spinel Y₂MgS₄ | r2SCAN | unit-cell volume (Z = 8): 1383 Å³
HfTeF₂ in P4/mmm | TPSS | cell volume (4 atoms): 94.65 Å³
Zr₂W₃B₃ in P4/mbm | r2SCAN | conventional cell volume: 426.6 Å³ | number of formula units Z: 4 | volume per atom: 13.33 Å³
RhIrNi₂Al₄ in Pmm2 | r2SCAN | conventional cell volume: 101.0 Å³ | number of formula units Z: 1 | volume per atom: 12.62 Å³
LiCrN₂ in I-42d | SCAN | unit cell volume: 174.1 Å³ | number of formula units Z: 4 | volume per atom: 10.88 Å³
Lu₂ScGa₉ in P-3m1 | PBE | unit cell volume (12 atoms): 221.0 Å³
rocksalt SnSe in Fm-3m | PBEsol | conventional cell volume: 210.3 Å³ | number of formula units Z: 4
WSi₂C₃ in P3m1 | PET-OMat-S (machine-learned potential) | conventional cell volume (6 atoms): 67.81 Å³ | volume per atom: 11.30 Å³
C₂NS₂Cl₃ in P2₁/m | r2SCAN+rVV10 | volume of the conventional unit cell: 333.3 Å³ | number of formula units Z: 2
wurtzite SiGe in P63mc | PBE | unit-cell volume: 88.29 Å³ | number of formula units Z: 2
NbOs in Pm-3m | r2SCAN | cell volume V (2 atoms): 31.96 Å³
VZnCd₂ in P4/mmm | PBEsol | volume of the conventional unit cell: 65.97 Å³ | number of formula units Z: 1
Mg₂MnCl₆ in C2/m | rVV10 | unit cell volume: 404.4 Å³ | number of formula units Z: 2
YCuAg in C2/m | vdW-DF2 | unit cell volume: 260.6 Å³ | number of atoms in the cell: 12
YCr₂Ni₃ in P6/mmm | PBE | volume of the unit cell (Z = 3): 265.0 Å³
Li5AsSe4Br2 in Amm2 | HSE06 | unit-cell volume: 544.6 Å³ | number of atoms in the cell: 24 | volume per atom: 22.69 Å³
CdZnSn2As4 in I-4 | PET-MAD-S 1.6 (machine-learned potential) | cell volume: 428.8 Å³ | number of formula units Z: 2
La₂CoCuO₆ in R-3 | SevenNet-l3i5 (machine-learned potential) | conventional cell volume (hexagonal axes): 358.5 Å³ | number of atoms in the cell: 30 | volume per atom: 11.95 Å³
Cr₅Se₆S₂ in P-3m1 | r2SCAN | unit cell volume (13 atoms): 258.3 Å³ | volume per atom: 19.87 Å³
Ca2UAs2O10 in C2/m | r2SCAN+D3(BJ) | unit cell volume: 406.9 Å³ | number of atoms in the cell: 30 | volume per atom: 13.56 Å³
W₃Zn in Pm-3n | HSE06 | cell volume V: 121.3 Å³ | number of formula units Z: 2
Mn₂V₂O₇ in C2/c | PBEsol | cell volume V: 589.9 Å³ | number of atoms in the cell: 44
Zr₂B in R-3m | MACE-MPA-0 (machine-learned potential) | volume of the conventional unit cell (hexagonal axes, Z = 6): 307.5 Å³ | volume per atom: 17.08 Å³
LaMgAlSiN₄ in P3₁ | r2SCAN | conventional cell volume (24 atoms): 297.4 Å³